1. RuLaGe (P4/nmm, no. 129): HSE06 hybrid DFT density of states within about 0.2 eV of the Fermi level 0.690 states/eV per atom